Computed values

Q: What does r²SCAN give for SrIrPtGa2 (P4/nmm)?
A: The energy above hull (E_hull) is 47 meV atom⁻¹, the cohesive energy (E_coh) is 4.82 eV atom⁻¹, the D(E_F) is 0.50 per eV per atom, the band value of the electronic specific heat coefficient is 5.85 mJ/(mol K²), the theoretical density is 10.56 g/cc and the formation energy per atom including spin-orbit coupling is -0.740 eV atom⁻¹.